compound  symmetry  case  theory  cleavage energy [J/m2]
Sb2 Te3  Pnma  two-dimensional crystal, 2 ML  MACE-MPA-0+D3(BJ) (machine-learned potential)  0.54
Sb2 Se1 Te2  R3m  two-dimensional crystal, 2 ML  r2SCAN+D3(BJ)  0.38
As2 Se3  C2/m  two-dimensional crystal, 2 ML  PET-OMAD-S+D3(BJ) (machine-learned potential)  0.84
tetradymite (Bi2Te2S)  R-3m  sheet, 1 layer  LDA  0.25